crystal  space group  system  theory  volume [Å³/atom]
LaSeS  P21/c, no. 14  -  r²SCAN  24.6
Ti2CeNaO6  R32, no. 155  -  r2SCAN+U  11.4
Bi(SO3)F  P21/m  -  r²SCAN  17.4
Ir3CuAl8  P422, no. 89  -  LDA  15.2
Ga3Y6Ca2Si  I4mm, no. 107  -  r2SCAN+SOC  27.5
Al4AgLa2Si3  P-4m2, no. 115  -  r²SCAN  19.9
Al5AgTi4  P4/mmm, no. 123  +0.8% strain applied along the [001] axis  EAM (force field)  17.4
GaLa6Sb2  P-62m, no. 189  -  r2SCAN+rVV10  32.9